We ran DFT-r2SCAN on ZrO2 (Pnma) and found that its mh* (∥ c) is 2.2 m_e, its effective mass of holes in the a direction is 2.8 m_e and its hole mass along the b-axis is 2.9 m_e.
When CuMgV2O7 (P2/c) is calculated with DFT-r2SCAN, the mh* along [101] is 23 m_e.
We ran r²SCAN+rVV10 on SrYCuTe2S (Cmcm) and found that its effective mass of holes in the a direction is 0.28 m_e, its hole mass along the b-axis is 0.61 m_e and its mh* (∥ c) is 2.6 m_e.
We ran DFT-r2SCAN on Sm2(CN2)3 (C2/m) and found that its effective hole mass along a direction tilted 3° from the normal to the a–b plane is 0.81 m_e, its hole mass along the b-axis is 4.3 m_e and its effective mass of holes at 3° to the a-axis is 18 m_e.
When Sr2InAlO5 (Cmc2_1) is calculated with DFT-r2SCAN, the effective mass of holes in the a direction is 4.3 m_e, the mh* (∥ c) is 6.6 m_e and the hole mass along the b-axis is 13 m_e.
When C16H18O2 (C2/c) is calculated with r²SCAN+rVV10, the hole effective mass mh* at 29° from [001] is 8.8 m_e, the hole mass along the b-axis is 9.0 m_e and the effective mass of holes at an angle of 16° to [101] is 34 m_e.
We ran DFT-r2SCAN on RbZn2AsH2 (Cmcm) and found that its effective mass of holes in the a direction is 0.51 m_e, its mh* (∥ c) is 1.6 m_e and its hole mass along the b-axis is 6.1 m_e.
When KCdCl2F (P2_1/m) is calculated with r²SCAN+rVV10, the hole mass along the b-axis is 3.0 m_e and the hole effective mass mh* at 2° from [001] is 14 m_e.
We ran r²SCAN+rVV10 on NpSn2F8 (C2/m) and found that its mh* (∥ c) is 2.7 m_e and its hole mass along the b-axis is 3.4 m_e.
We ran DFT-r2SCAN on Hf2ON2 (P2_1/c) and found that its effective mass of holes at an angle of 19° to [10−1] is 0.55 m_e, its hole mass along the b-axis is 0.89 m_e and its effective mass of holes at an angle of 17° to [101] is 1.4 m_e.
When BiGa2OF7 (Imm2) is calculated with DFT-r2SCAN, the mh* (∥ c) is 0.96 m_e, the hole mass along the b-axis is 5.1 m_e and the effective mass of holes in the a direction is 6.2 m_e.
When CsMgCoH6 (P312) is calculated with DFT-r2SCAN, the effective hole mass parallel to the ab plane is 33 m_e.
We ran r²SCAN+rVV10 on Rb2KInSb2 (Ibam) and found that its effective mass of holes in the a direction is 0.94 m_e, its mh* (∥ c) is 2.8 m_e and its hole mass along the b-axis is 7.6 m_e.
We ran r²SCAN+rVV10 on Ga2CrS4 (P-1) and found that its hole effective mass at 22° from the a* axis is 1.6 m_e, its hole mass mh at 25° off the b-axis is 5.8 m_e and its effective hole mass along a direction tilted 17° from the normal to the a–b plane is 8.5 m_e.
When Ca3Mn(SO4)2(OH)6·3H2O (P63/mmc) is calculated with r²SCAN+U, the effective hole mass parallel to the ab plane is 3.6 m_e.
When C20H16Cl2N2O4Zn2 (P-1) is calculated with r²SCAN+rVV10, the mh* along [110] is 7.0 m_e and the effective mass of holes at an angle of 16° to [1−1−1] is 45 m_e.
When C11H17N5S2 (P-1) is calculated with r²SCAN+rVV10, the effective mass of holes at an angle of 17° to [1−10] is 2.9 m_e, the effective mass of holes at an angle of 10° to [111] is 15 m_e and the effective mass of holes at an angle of 10° to [10−1] is 45 m_e.
When Y(SeO3)F (P2_1/c) is calculated with DFT-r2SCAN, the effective hole mass along a direction tilted 11° from the normal to the a–b plane is 1.6 m_e, the hole mass along the b-axis is 7.6 m_e and the effective mass of holes at 11° to the a-axis is 10 m_e.
We ran r²SCAN+U on Fe(H2PO4)3 (R-3c) and found that its effective hole mass parallel to the ab plane is 2.7 m_e and its mh* (∥ c) is 2.7 m_e.
When C7H16ClNO4 (P2_1) is calculated with r²SCAN+rVV10, the hole mass along the b-axis is 5.5 m_e and the effective mass of holes in the a direction is 13 m_e.
When C26H18F8N4O8 (P-1) is calculated with r²SCAN+rVV10, the effective mass of holes in the a direction is 4.8 m_e.
When C8H24Ge2InP (P-1) is calculated with r²SCAN+rVV10, the effective mass of holes at an angle of 11° to [110] is 10 m_e, the effective hole mass along a direction tilted 6° from the normal to the a–b plane is 24 m_e and the effective mass of holes at an angle of 13° to [1−10] is 26 m_e.
We ran DFT-r2SCAN on Sr2HgNpO6 (C2/m) and found that its hole mass along the b-axis is 1.8 m_e and its mh* (∥ c) is 2.4 m_e.
When laurionite-type Pb(OH)Br is calculated with DFT-r2SCAN, the hole mass along the b-axis is 1.3 m_e, the mh* (∥ c) is 1.6 m_e and the effective mass of holes in the a direction is 1.6 m_e.